| Compound | Symmetry | System | Functional | Remark | Result |
|---|---|---|---|---|---|
| La2GaSn intermetallic | P2_1/m | - | r²SCAN | - | Vzz(Ga) -5.91 ×10²¹ V/m²; asymmetry parameter η of the Ga EFG tensor 0.63; abs(CQ) for Ga 24.4 MHz; highest nuclear quadrupole resonance frequency of gallium 13.0 MHz; Vzz(Sn) -9.97 ×10²¹ V/m²; asymmetry parameter η of the Sn EFG tensor 0.89 |
| hafnium niobium carbide (Hf4NbC5) | R-3m | (10-11) face, top layer Hf, then C, C and Nb | r²SCAN | - | E_vac − EF 4.20 eV |
| BaMgZnGa2 intermetallic | F222 | - | optB88-vdW | - | theoretical VBM–CBM gap 0.00 eV |
| zirconium ruthenium silicide (Zr2RuSi3) | P6_3/mmc | - | HISS | - | volume per atom 15.0 Å³/atom |
| thallium lead plutonium chloride (TlPb2PuCl8) | Pmmm | - | r²SCAN+rVV10 | - | energy above the convex hull 53 meV per atom; energy of cohesion 3.63 eV per atom; D_calc 5.60 g cm⁻³; formation energy with SOC -1.653 eV per atom |
| FeAlSi2 | Cmcm | - | optB86b-vdW | doubtful: it includes the strain energy of another functional's geometry | formation energy from the elements -0.33 eV per atom |
| Zr5In3Ga intermetallic | P6_3/mcm | - | r²SCAN | - | abs(CQ) for Ga 16.4 MHz; highest nuclear quadrupole resonance frequency of gallium 8.20 MHz |
| hexagonal C(0001) grown on hexagonal ZrB2(11-20) | - | - | r²SCAN+rVV10 | - | W_sep 0.650 J/m^2; shortest interfacial contact distance 2.71 angstrom; ΔΦ (C relative to ZrB2) 0.233 eV |
| GdAgIn intermetallic | P-62m | - | GGA-PBEsol | - | net magnetization 2.39 Bohr magnetons per atom |
| calcium nickel carbide (Ca4Ni3C5) | C2/m | electrons | r²SCAN with spin–orbit coupling | The undoped crystal's own electrons and holes change the coefficient by 10 μV/K or more up to 10²¹ per cm³ at 300 K, up to 10²¹ at 600 K and up to 10²¹ at 900 K, and the second set's often at heavier doping and lower temperature too. Those values hang on the overlap, and on giving electrons and holes the same relaxation time. r2SCAN can close a real gap. HSE06 gives these bands no gap | thermoelectric power at 900 K and a carrier density of 1e+18 cm⁻³ -22 uV/K; thermoelectric power at 900 K and a carrier density of 1e+19 cm⁻³ -22 uV/K; thermoelectric power at 900 K and a carrier density of 1e+20 cm⁻³ -22 uV/K; thermoelectric power at 900 K and a carrier density of 1e+21 cm⁻³ -26 uV/K |
| Cs2MgNp2Se6 | C2/m | - | r²SCAN+rVV10 | - | energy separation to the next valence band of the same spin 0.00 eV |
| Ca3In2As4 | C2/c | - | r²SCAN+rVV10 shifted to the HSE06 gap | - | refractive index in the long-wavelength limit 3.13; optical permittivity ε_opt 9.77; refractive index at 589 nm 3.82; long-wavelength birefringence 0.119; birefringence at 589 nm 0.282; direct-transition absorption onset at α = 1 × 10⁴ cm⁻¹ 1.55 eV |